| Crystal | Symmetry | Case | Functional | Result |
|---|---|---|---|---|
| Al₅InP₂As₄ | #156 | -1.5% biaxial strain in the (0001) plane | SevenNet-0 (machine-learned potential) | energy relative to the unstrained cell 4.674 meV/atom; mean in-plane stress, positive in tension -2.148 GPa |
| SrBaSe₂O₆ | #148 | +1% uniaxial strain along [1-100] | DFT-HSE06 | calculated band gap 5.66 eV |
| In₂PdSiSe₆ | #144 | - | r²SCAN+rVV10 | formation energy -0.47 eV per atom |
| Cu₂La₃S₆ | #139 | - | DFT-r2SCAN | colour CIELAB (L*) 57; colour CIELAB (a*) -1; colour CIELAB (b*) -6; colour CIELAB (C*) 7 |
| Sn2PSe | R-3m | - | DFT-r2SCAN | formation energy -0.17 eV per atom |
| RhCaP₂O₇ | #74 | - | DFT-r2SCAN | states at the Fermi level 0.14 per eV per atom |
| GaCoMg₂Sr | #123 | - | DFT-r2SCAN | volume 22.5 Å³ per atom |
| Zr₂CBi | #160 | - | DFT-r2SCAN | plasma frequency 4.99 eV; rms Fermi velocity 6.42 ×10⁵ m/s; resistivity times mean free path 13.3 ×10⁻¹⁶ Ω m²; lowest plasma frequency 2.82 eV; highest plasma frequency 5.78 eV; resistivity times mean free path along best axis 9.93 ×10⁻¹⁶ Ω m² |